compound; symmetry; case; method; result
tetragonal europium hydride bromide; #129; Mössbauer hyperfine parameters of 151Eu; r2SCAN; "chemical isomer shift of europium with respect to EuF3 -13.0 mm/s; eQV_zz(Eu) 6.30 mm/s; zz component of the Eu electric-field-gradient tensor in its principal axis system 5.01 ×10²¹ V/m²; η of the EFG at Eu 0.00"
Eu2O2S; P-3m1; 151Eu Mössbauer spectrum; r2SCAN; chemical isomer shift of europium with respect to EuF3 0.6 mm/s
tetragonal EuNi2Si2N; #139; Mössbauer hyperfine parameters of 151Eu; r2SCAN; "chemical isomer shift of europium with respect to EuF3 -9.3 mm/s; eQV_zz(Eu) 7.70 mm/s; zz component of the Eu electric-field-gradient tensor in its principal axis system 6.13 ×10²¹ V/m²; η of the EFG at Eu 0.01"
orthorhombic rubidium europium fluoride RbEu2F7; #65; Mössbauer hyperfine parameters of 151Eu; r2SCAN; chemical isomer shift of europium with respect to EuF3 2.3 mm/s